DFT results

compound  symmetry  functional  conventional cell volume [Å³]  number of atoms in the cell
Nb3VC2Si2  Pm  PBEsol  105.0  8